Compound, Symmetry, Method, Isochoric heat capacity (50 K) [J/(mol K)], Isochoric heat capacity (100 K) [J/(mol K)], Isochoric heat capacity (200 K) [J/(mol K)], Isochoric heat capacity (298 K) [J/(mol K)], Isochoric heat capacity (600 K) [J/(mol K)], Isochoric heat capacity (1000 K) [J/(mol K)]
La3MoO7, "P212121, #19", r2SCAN+U, 44, 107, 188, 226, 260, 268
SrCa2SnSe4, "P2/m, #10", r2SCAN+rVV10, 82.4, 150.4, 184.8, 192.8, 197.6, 199.2
Gd6BiO12, "R-3, #148", r²SCAN, 76, 186, 331, 395, 452, 466
parascandolaite (potassium magnesium fluoride) (KMgF3), -, r²SCAN, 17.0, 52.5, 91.5, 107.0, 119.5, 123.0